Within DFT (PBEsol), orthorhombic silver antimonide (Ag3Sb) (#59) is found to have a cell volume V of 148.9 Å³ and a number of formula units Z of 2.

cubic lanthanum telluride (La4Te3) (#220) was studied in DFT (r2SCAN), where its cell volume V equals 897.4 Å³ and its number of formula units Z equals 4.